First-principles data

Crystal  Symmetry  Functional  Remark  E$_{mix}$ (ref. ScLaSe$_3$ and InLaSe$_3$, both P21/m) [meV/atom]
ScInLa$_2$Se$_6$  Pm  MACE-MPA-0 (machine-learned potential)  doubtful: the cell and its end members may not have kept one structure  16.82